[r2SCAN+U] Zn2NiV3O8 (#5): calculated least direct gap = 0.70 eV
[DFT (r2SCAN)] La3Pt2AgIn3 (P-62m): interband ε2 (0.5 eV) = 33, interband ε2 (0.75 eV) = 32, interband ε2 (1 eV) = 29, interband ε2 (1.25 eV) = 36, interband ε2 (1.5 eV) = 35, interband ε2 (2 eV) = 15
[DFT (r2SCAN)] Pt3Zn2Al (#164): quadrupole coupling size (Al) = 1.79 MHz, highest NQR line (Al) = 0.537 MHz
[DFT (r2SCAN)] TbPdSn (#62): states at the Fermi level = 0.45 per eV per atom
[DFT (r2SCAN)] NiPd2As2 (#72): bulk modulus = 139 GPa
[r2SCAN+rVV10] CH5S (#9): interband ε2 (3 eV) = 0.30, interband ε2 (5 eV) = 0.33
[r2SCAN+rVV10] Ba2AgAs (#166): nearest neighbours (Ba–As) = 3.25 Å, nearest neighbours (Ba–Ag) = 3.55 Å
[r2SCAN+U] Sr3Fe2MoO9 (P-3m1): electron mass (in the ab plane) = 1.5 m_e, electron mass (along c) = 3.8 m_e
[MACE-MPA-0+D3(BJ) (machine-learned potential)] BiSbTe3 (#10): energy of formation = -0.20 eV per atom
[DFT (r2SCAN)] Mg2RuO4 (#91): bulk over shear modulus = 2.43, longitudinal sound speed = 7.35 km/s, transverse sound speed = 3.79 km/s, mean sound speed = 4.24 km/s, Debye temperature = 571 K, minimum lattice thermal conductivity = 1.7 W/(m K)
[DFT (r2SCAN)] Ca2AgGa4Al3 (#115): energy of formation = -0.36 eV per atom
[DFT (r2SCAN)] CoRh2Se4 (#12): mean Bader basin volume (Co) = 11.1 Å³, mean Bader basin volume (Rh) = 15.4 Å³, mean Bader basin volume (Se) = 22.1 Å³
[PBEsol+DMFT] Pt5NiAs (#47): largest lasting moment of a d shell in the paramagnet = 0.597 μB, largest instantaneous moment of a d shell = 1.071 μB
[hybrid DFT (HSE06)] RaCrP2O7 (#2): sizes of the largest moments within atomic spheres (Cr) = 3.13 μB
[DFT (r2SCAN)] Ba6Sr3Pt (#63): net spin moment (with spin-orbit coupling) = 0.08 μB per formula unit
[r2SCAN+rVV10] BeGa2Te2 (#72): energy of formation = -0.01 eV per atom
[DFT (r2SCAN)] Pt3Ni3GeSi5 (#99): density of states within about 0.4 eV of the Fermi level = 0.266 states/eV per atom, shear modulus (Hill average) = 71.45 GPa, Young's modulus (Hill average) = 189.3 GPa, elastic constant C11 = 208.7 GPa, elastic constant C12 = 158.8 GPa, elastic constant C13 = 132.2 GPa
[DFT (r2SCAN)] LiSr3Be3(BO3)3F4 (#160), absolute temperature 600 K: cubic forces at classical thermal displacements percent of harmonic = 19, four phonon percent of heat carrying phonons scattering = 24, tunnelling percent of conductivity = 48
[r2SCAN+rVV10 shifted to the HSE06 gap] BaMgGeSe4 (#11): calculated onset above band gap = 0.35 eV, onset of direct absorption at 10 per μm = 3.47 eV, direct absorption at 589 nm = 0.00 per μm, efficiency of an ideal solar cell 0.5 μm thick by direct absorption = 11.6 %
[hybrid DFT (HSE06)] Ti3O3(AsO4)2 (#15), neutral missing O atom: change of the net moment by a vacancy = 0.00 μB
[r2SCAN+rVV10] Na3Bi2VSe6 (C2/m): field gradient Vzz (Bi) = 2.90 ×10²¹ V/m², field gradient's asymmetry (Bi) = 0.69, quadrupole coupling size (Bi) = 29.6 MHz, highest NQR line (Bi) = 4.74 MHz, field gradient Vzz (V) = -7.18 ×10²¹ V/m², field gradient's asymmetry (V) = 0.08
[r2SCAN+rVV10] K3AsSe3 (#198): vibrational free energy (50 K) = 21 meV/atom, vibrational free energy (100 K) = 14 meV/atom, vibrational free energy (200 K) = -14 meV/atom, vibrational free energy (298 K) = -53 meV/atom, vibrational free energy (600 K) = -218 meV/atom, vibrational free energy (1000 K) = -496 meV/atom
[DFT (r2SCAN)] SrVOSe2 (C2/m): net moment = 0.23 μB per atom
[DFT (r2SCAN)] LaUO2(CN2) (Cm): energy of formation = -2.12 eV per atom